Calculations on a sheet of ZnIn2S4 (two layers, parallel, S over a deeper S) with PBE+D3(BJ) yield a binding energy of the two layers of 0.514 J/m².